According to r²SCAN, CuTaNbTe4 [Pm] has a copper 3d occupation number per atom of 9.8, a barycentre of the filled part of the Cu 3d band referenced to the Fermi energy of -2.73 eV, a tantalum 5d occupation number per atom of 4.1, a barycentre of the filled part of the Ta 5d band referenced to the Fermi energy of -2.37 eV, a niobium 4d occupation number per atom of 4.4 and a barycentre of the filled part of the Nb 4d band referenced to the Fermi energy of -2.18 eV.
At the r²SCAN+rVV10 level, Br6GeMgRb2 [Fm-3m, #225] shows an atomic volume of 31.4 Å³/atom.